compound, space group, functional, result
ZrSe2, P63mc, HSE06, calculated monolayer band gap 1.19 eV
ZnNiAlO4, C2/c, r2SCAN+U, net spin moment 0.00 μB/atom
Ni5Rh2Cu, I4/mmm, r²SCAN, Ni 3d PDOS at EF (states/eV/Ni atom) 0.85; Rh 4d PDOS at EF (states/eV/Rh atom) 0.74; Cu 3d PDOS at EF (states/eV/Cu atom) 0.24
Li2AgRhBr6, R3, r2SCAN + spin-orbit coupling, spin-orbit-induced spin splitting in the valence band 110 meV; conduction-band spin splitting 5 meV